crystal & symmetry & functional & result \\
\hline
Ba2SnBiP & P21/m & r2SCAN+rVV10 & density of states at the Fermi energy including spin-orbit interaction 0.06 per eV per atom \\
Sr3YbMn2O8 & Amm2 & r2SCAN+U & density of states at the Fermi energy including spin-orbit interaction 0.33 per eV per atom \\
ScTe2 & Cmcm & r2SCAN+rVV10 & density of states at the Fermi energy including spin-orbit interaction 0.22 per eV per atom \\
Ca2BiPdO6 & P21/c & r2SCAN meta-GGA & density of states at the Fermi energy including spin-orbit interaction 0.23 per eV per atom \\
Mg17IrAl11 & Cm & r2SCAN meta-GGA & density of states at the Fermi energy including spin-orbit interaction 0.32 per eV per atom; cohesive energy with SOC 2.67 eV atom⁻¹ \\
Ba2Au4InGe3 & P-4m2 & r2SCAN meta-GGA & density of states at the Fermi energy including spin-orbit interaction 0.42 per eV per atom \\
Rh3Ir & I4/mmm & r2SCAN meta-GGA & density of states at the Fermi energy including spin-orbit interaction 1.12 per eV per atom; cohesive energy with SOC 5.57 eV atom⁻¹ \\
Sr2AuAl7 & P-4m2 & r2SCAN meta-GGA & density of states at the Fermi energy including spin-orbit interaction 0.22 per eV per atom \\
Ba2PtInO6 & R-3m & r2SCAN meta-GGA & density of states at the Fermi energy including spin-orbit interaction 0.33 per eV per atom \\
Fe2CoPt5 & Pbam & r2SCAN meta-GGA & density of states at the Fermi energy including spin-orbit interaction 0.47 per eV per atom; cohesive energy with SOC 5.22 eV atom⁻¹ \\
Ba2RhAu & P21/m & r2SCAN meta-GGA & density of states at the Fermi energy including spin-orbit interaction 0.15 per eV per atom \\
BaPt5Ga2 & Immm & r2SCAN meta-GGA & density of states at the Fermi energy including spin-orbit interaction 0.32 per eV per atom \\